Fm-3m LiI(100) on Ia-3 Y2O3(110)
functional: r²SCAN+rVV10
W_sep: 0.829 J/m^2
shortest distance across the interface: 1.78 Å
interface dipole Δ: 1.41 eV

Pr2BC in C2/m
functional: r²SCAN+rVV10
1D u_rms(Pr) at 298 K: 0.091 Å
1D u_rms(B) at 298 K: 0.097 Å
1D u_rms(C) at 298 K: 0.095 Å

tetragonal AlHg2CuTe4 in No. 82
functional: r²SCAN+rVV10
mean atomic volume: 31 A^3/atom

NaLi2In3Rh4F24 in R-3
functional: DFT (r2SCAN)
D_calc: 4.83 g/cc
energy relative to competing phases: 12 meV/atom
cohesive energy per atom: 3.99 eV per atom

orthorhombic NiSc4Ge8 in No. 25
functional: DFT (r2SCAN)
interband ε2 averaged over 800–2500 nm: 39

monoclinic AgY6Te5 in No. 12
functional: r²SCAN+rVV10
⟨q_Bader⟩(Ag): -2.37 e
⟨q_Bader⟩(Y): 1.67 e
⟨q_Bader⟩(Te): -1.52 e

Cs2CeCl6 in P-3m1, holes
functional: r²SCAN with spin–orbit coupling
Seebeck coefficient (1e+18 cm⁻³ doping, 900 K): 855 μV K⁻¹
Seebeck coefficient (1e+19 cm⁻³ doping, 900 K): 657 μV K⁻¹
Seebeck coefficient (1e+20 cm⁻³ doping, 900 K): 459 μV K⁻¹
Seebeck coefficient (1e+21 cm⁻³ doping, 900 K): 262 μV K⁻¹

monoclinic Mn2Bi3O7 in No. 4
functional: r²SCAN+U
distance between the nearest manganese and oxygen atoms: 1.92 Å
distance between the nearest bismuth and oxygen atoms: 2.10 Å

Fm-3m LaS(100) on Fm-3m Ag(100)
functional: r²SCAN+rVV10
W_sep: 1.31 J/m^2
shortest distance across the interface: 3.41 Å
contact potential across the interface: -2.25 eV

tetragonal Th2FeAcN5 in No. 140
functional: DFT (r2SCAN)
electronic density of states N(EF) with SO coupling: 0.23 per eV per atom

SrGaBO4 in Pnma
functional: B3LYP
calculated Eg: 5.7 eV

orthorhombic AlInSe3 in No. 36
functional: vdW-DF-cx
electron band mass: 0.17 m_0